Computed values

Y9Al3O2 in P-3m1, (0001) surface, ending in Y3Al over O / r2SCAN / tensile surface stress averaged over directions: 1.2 N/m
Al$_6$BAs$_7$ in R3m, #160, neutral vacancy on the As sublattice (site 4 of 7), periodic cell with 56 atoms / r2SCAN / largest spin moment on one atom: 0.096 μB
Ca$_3$LaGa$_4$ in P4/mmm, #123 / r2SCAN / permittivity at 633 nm (ε1): -7.1 / permittivity at 633 nm (ε2): 20
skutterudite Co$_2$Ge$_3$S$_3$(10$\bar{1}$1) surface, top layer Ge$_2$S$_2$, then GeS$_2$ / r2SCAN / work function: 4.97 eV
Mg$_{14}$GeO$_{13}$ in R$\bar{3}$m, #166 / r2SCAN / least plasma energy over polarisations: 0.01 eV / ratio of the second-greatest to the greatest of the three principal plasma energies: 1 / share of sunlight that a flat surface absorbs: 64 % / plasmonic quality −ε1/ε2 at 555 nm: 0.00 / reflectance at 555 nm: 23 %
CuCoF3 in Pmma / r2SCAN+U / density: 4.57 g/cm³ / energy above competing phases: 166 meV/atom
Cu2Au8Sn in Cmmm / r2SCAN / states at the Fermi level: 0.29 per eV per atom
AuInPd in R-3m / PBEsol / lowest optical phonon at the zone centre (negative if imaginary): 30.91 cm⁻¹
Tl5NpO6 in C2/m / r2SCAN shifted to the HSE06 gap / refractive index at long wavelengths: 2.44 / electronic permittivity: 5.95 / refractive index at 589 nm: 2.60 / birefringence at long wavelengths: 0.075 / birefringence at 589 nm: 0.102 / onset of direct absorption at 1 per μm: 2.59 eV
Y$_2$Au$_3$Zn$_4$Ga in P$\bar{4}$m2, #115 / r2SCAN / elastic constant (C11): 105 GPa / elastic constant (C12): 93.0 GPa / elastic constant (C13): 97.3 GPa / elastic constant (C33): 137 GPa / elastic constant (C44): 34.1 GPa / elastic constant (C66): 35.1 GPa
Fe$_3$Ni$_{12}$Cu in P4/mmm, #123 / r2SCAN / magnetisation: 1.18 T / spin polarisation at Fermi level: -54 %
V$_{13}$Rh$_3$ in Pm$\bar{3}$m, #221 / r2SCAN / magnetic moment: 0.00 μB/atom
Cs2RbGe2Br7 in C2/m, Tm on Ge's site / r2SCAN+rVV10 with HSE06 band edges / unpaired electrons outside 4f shells (charge +1): 0.00 / unpaired electrons outside 4f shells (charge 0): 1
MnGaAlSe$_4$ in I$\bar{4}$, #82 / r2SCAN+rVV10 / elastic constant (C16): 1.5 GPa
In$_2$Ge$_2$O$_7$ in Fd$\bar{3}$m, #227 / r2SCAN / magnetic moment: 0.00 μB/atom
Ca$_2$La$_2$MgTi$_3$O$_{12}$ in P1, #1 / r2SCAN / largest shear thickness coupling k2: 7.9 % / largest clamped film e31f: 4.08 C/m² / largest harvesting figure: 15.6 GPa
CsKMgCl$_4$ in P2$_1$/m, #11 / r2SCAN+rVV10 / electron effective mass: 0.43 m_e
TlMnCrS$_3$ in P2$_1$/m, #11 / r2SCAN / sizes of spin moments (with spin-orbit coupling, Mn): 3.81 μB / sizes of spin moments (with spin-orbit coupling, Cr): 2.72 μB
CuWO$_4$ in P$\bar{1}$, #2 / r2SCAN / rms displacement along one axis at 298 K (Cu): 0.083 Å / rms displacement along one axis at 298 K (W): 0.071 Å / rms displacement along one axis at 298 K (O): 0.093 Å
ZnGa$_3$ON$_3$ in P1, #1, conduction electrons / HSE06 + spin-orbit coupling / Seebeck coefficient at 900 K (doping 1e+18 per cm³): -440 μV/K / Seebeck coefficient at 900 K (doping 1e+19 per cm³): -247 μV/K / Seebeck coefficient at 900 K (doping 1e+20 per cm³): -92 μV/K
SnMo$_2$O$_7$ in P2/c, #13 / r2SCAN+rVV10 / volume: 12.9 Å³/atom
Hg4SeS3 in Pmn21 / r2SCAN+rVV10 / states at Fermi level with spin-orbit coupling: 0.004 per eV per atom
AgCuAl$_2$Te$_4$ in I$\bar{4}$, #82, conduction electrons / r2SCAN + spin-orbit coupling / highest power factor over relaxation time (300 K): 17 ×10¹⁰ W/(m K² s) / highest power factor over relaxation time (600 K): 48 ×10¹⁰ W/(m K² s) / highest power factor over relaxation time (900 K): 74 ×10¹⁰ W/(m K² s)
TiHfTaSe6 in P3m1 / LDA / volume: 21.0 Å³/atom